ReNCl4 [I4] by rev-vdW-DF2 → cell volume 268.9 Å³, number of formula units Z 2